Al4FeN5 (I-4, no. 82); r2SCAN meta-GGA; mean linear thermal expansion at 300 K in the full quasi-harmonic approximation by r2SCAN: 3.2 10⁻⁶/K; share of the positive part of the expansion at 300 K that modes with a negative Grüneisen parameter cancel, by r2SCAN: 1 %; ratio of the lattice thermal conductivity to the linear expansion at 300 K in r2SCAN: 36.33 MW/m